Calculations on SrSnF6 [Fm-3m, #225] with DFT (PBEsol) yield a cell volume V (Z = 4) of 667.9 Å³. Calculations on ceria (cerium(IV) oxide) with MACE-MPA-0+D3(BJ) (machine-learned potential) yield a conventional cell volume of 160.1 Å³, a number of atoms in the cell of 12 and a volume per atom of 13.34 Å³. Calculations on Ta3Mo5 [P-4m2] with r2SCAN+SOC yield a volume of the conventional unit cell of 131.0 Å³ and a number of formula units Z of 1. With r2SCAN+U, we obtain for CuNi3O4 [Cmmm, #65] a volume of the unit cell of 148.5 Å³ and a number of formula units Z of 2.